Calculated properties

Ca2Ni7ZnAs3 (I-4m2) | r²SCAN | volume of the unit cell: 385.8 Å³ | number of formula units Z: 2